## Rb2CaMnF6 in Fm-3m
r2SCAN+U results
C_V,m at 50 K: 79 J/(mol K)
C_V,m at 100 K: 148 J/(mol K)
C_V,m at 200 K: 206 J/(mol K)
C_V,m at 298 K: 227 J/(mol K)
C_V,m at 600 K: 243 J/(mol K)
C_V,m at 1000 K: 247 J/(mol K)

## Ag3RbSe2 in C2/m, #12
r²SCAN results
C_V,m at 50 K: 91.8 J/(mol K)
C_V,m at 100 K: 127.8 J/(mol K)
C_V,m at 200 K: 143.4 J/(mol K)
C_V,m at 298 K: 147.0 J/(mol K)
C_V,m at 600 K: 148.8 J/(mol K)
C_V,m at 1000 K: 149.4 J/(mol K)

## AgO7S2 in P-1, #2
r²SCAN results
C_V,m at 50 K: 44 J/(mol K)
C_V,m at 100 K: 81 J/(mol K)
C_V,m at 200 K: 130 J/(mol K)
C_V,m at 298 K: 163 J/(mol K)
C_V,m at 600 K: 213 J/(mol K)
C_V,m at 1000 K: 234 J/(mol K)

## spinel Al2HgS4
r²SCAN results
C_V,m at 50 K: 32.2 J/(mol K)
C_V,m at 100 K: 77.7 J/(mol K)
C_V,m at 200 K: 133.7 J/(mol K)
C_V,m at 298 K: 153.3 J/(mol K)
C_V,m at 600 K: 168.7 J/(mol K)
C_V,m at 1000 K: 172.2 J/(mol K)

## HgMg2Se4Zn in I-42m, #121
r2SCAN+rVV10 results
C_V,m at 50 K: 72.0 J/(mol K)
C_V,m at 100 K: 128.8 J/(mol K)
C_V,m at 200 K: 174.4 J/(mol K)
C_V,m at 298 K: 187.2 J/(mol K)
C_V,m at 600 K: 196.0 J/(mol K)
C_V,m at 1000 K: 198.4 J/(mol K)

## C40 CrSi2 in P6222
r²SCAN results
C_V,m at 50 K: 2.4 J/(mol K)
C_V,m at 100 K: 17.7 J/(mol K)
C_V,m at 200 K: 47.1 J/(mol K)
C_V,m at 298 K: 60.0 J/(mol K)
C_V,m at 600 K: 70.8 J/(mol K)
C_V,m at 1000 K: 73.2 J/(mol K)
lab value: heat capacity = 63.73 J/(mol K) (300 K)

## Ba2HfO4 in I4/mmm, #139
r²SCAN results
C_V,m at 50 K: 42.0 J/(mol K)
C_V,m at 100 K: 86.8 J/(mol K)
C_V,m at 200 K: 130.9 J/(mol K)
C_V,m at 298 K: 149.8 J/(mol K)
C_V,m at 600 K: 167.3 J/(mol K)
C_V,m at 1000 K: 171.5 J/(mol K)

## CdCl2OPb in P2_1/c, #14
r²SCAN results
C_V,m at 50 K: 49.5 J/(mol K)
C_V,m at 100 K: 81.0 J/(mol K)
C_V,m at 200 K: 106.0 J/(mol K)
C_V,m at 298 K: 115.0 J/(mol K)
C_V,m at 600 K: 122.0 J/(mol K)
C_V,m at 1000 K: 123.5 J/(mol K)